BaPd2SnBi in P21/m
functional: r²SCAN+rVV10
Bi-site V_zz: -51.3 ×10²¹ V/m²
EFG asymmetry parameter η at the Bi site: 0.26
magnitude of the Bi quadrupole coupling constant: 523 MHz
highest pure quadrupole resonance frequency of bismuth: 86.8 MHz

Rh6CuGa5 in Cmmm
functional: r²SCAN
Cu-site V_zz: -0.20 ×10²¹ V/m²
EFG asymmetry parameter η at the Cu site: 0.81
magnitude of the Cu quadrupole coupling constant: 1.08 MHz
highest pure quadrupole resonance frequency of copper: 0.599 MHz

Ga7AlO12 in P-1
functional: r²SCAN
Al-site V_zz: 0.80 ×10²¹ V/m²
EFG asymmetry parameter η at the Al site: 0.20
magnitude of the Al quadrupole coupling constant: 2.83 MHz
highest pure quadrupole resonance frequency of aluminum: 0.843 MHz

ZrMnSi in P-62m
functional: r²SCAN
Zr-site V_zz: 1.34 ×10²¹ V/m²
EFG asymmetry parameter η at the Zr site: 0.49
magnitude of the Zr quadrupole coupling constant: 5.69 MHz
highest pure quadrupole resonance frequency of zirconium: 1.64 MHz
Mn-site V_zz: 1.36 ×10²¹ V/m²
EFG asymmetry parameter η at the Mn site: 0.18

MgMn5S8 in I-4m2
functional: r²SCAN
Mg-site V_zz: 0.55 ×10²¹ V/m²
EFG asymmetry parameter η at the Mg site: 0.11
magnitude of the Mg quadrupole coupling constant: 2.66 MHz
highest pure quadrupole resonance frequency of magnesium: 0.797 MHz

Ba7Bi4O in C2/m
functional: r²SCAN+rVV10
O-site V_zz: -4.14 ×10²¹ V/m²
EFG asymmetry parameter η at the O site: 0.11
magnitude of the O quadrupole coupling constant: 2.56 MHz
highest pure quadrupole resonance frequency of oxygen: 0.768 MHz

GdMn12 in Imm2
functional: r²SCAN
Gd-site V_zz: 5.63 ×10²¹ V/m²
EFG asymmetry parameter η at the Gd site: 0.11
magnitude of the Gd quadrupole coupling constant: 173 MHz
highest pure quadrupole resonance frequency of gadolinium: 86.5 MHz

MnPd9Pt2 in P4/mmm
functional: r²SCAN
Mn-site V_zz: -0.20 ×10²¹ V/m²
EFG asymmetry parameter η at the Mn site: 0.00
magnitude of the Mn quadrupole coupling constant: 1.63 MHz
highest pure quadrupole resonance frequency of manganese: 0.489 MHz

Pb2EuS3 in P-3m1
functional: r²SCAN+rVV10
Pb-site V_zz: 0.17 ×10²¹ V/m²
EFG asymmetry parameter η at the Pb site: 0.00
Eu-site V_zz: 1.87 ×10²¹ V/m²
EFG asymmetry parameter η at the Eu site: 0.00
magnitude of the Eu quadrupole coupling constant: 40.8 MHz
highest pure quadrupole resonance frequency of europium: 12.2 MHz

CaSnF4 in P4/mmm
functional: r²SCAN
Ca-site V_zz: 0.49 ×10²¹ V/m²
EFG asymmetry parameter η at the Ca site: 0.00
magnitude of the Ca quadrupole coupling constant: 0.483 MHz
highest pure quadrupole resonance frequency of calcium: 0.103 MHz
Sn-site V_zz: -0.92 ×10²¹ V/m²
EFG asymmetry parameter η at the Sn site: 0.00

La5MgZn6 in Immm
functional: r²SCAN
Mg-site V_zz: 0.12 ×10²¹ V/m²
EFG asymmetry parameter η at the Mg site: 0.81
magnitude of the Mg quadrupole coupling constant: 0.594 MHz
highest pure quadrupole resonance frequency of magnesium: 0.162 MHz

Zr3NbZn4 in P4/mmm
functional: r²SCAN
Nb-site V_zz: 0.51 ×10²¹ V/m²
EFG asymmetry parameter η at the Nb site: 0.00
magnitude of the Nb quadrupole coupling constant: 3.98 MHz
highest pure quadrupole resonance frequency of niobium: 0.663 MHz

Pd3V2S8 in P-3m1
functional: r²SCAN+rVV10
V-site V_zz: -3.24 ×10²¹ V/m²
EFG asymmetry parameter η at the V site: 0.00
magnitude of the V quadrupole coupling constant: 4.07 MHz
highest pure quadrupole resonance frequency of vanadium: 0.873 MHz

K3Ca2NpO6 in C2/m
functional: r²SCAN+U
Ca-site V_zz: 2.98 ×10²¹ V/m²
EFG asymmetry parameter η at the Ca site: 0.11
magnitude of the Ca quadrupole coupling constant: 2.94 MHz
highest pure quadrupole resonance frequency of calcium: 0.629 MHz

Ba3Co2Sn7 in Cmmm
functional: r²SCAN
Co-site V_zz: -5.86 ×10²¹ V/m²
EFG asymmetry parameter η at the Co site: 0.69
magnitude of the Co quadrupole coupling constant: 59.6 MHz
highest pure quadrupole resonance frequency of cobalt: 12.1 MHz

La8RhSb2 in C2/m
functional: r²SCAN
Rh-site V_zz: -3.98 ×10²¹ V/m²
EFG asymmetry parameter η at the Rh site: 0.29
Sb-site V_zz: -3.87 ×10²¹ V/m²
EFG asymmetry parameter η at the Sb site: 0.63
magnitude of the Sb quadrupole coupling constant: 50.8 MHz
highest pure quadrupole resonance frequency of antimony: 14.3 MHz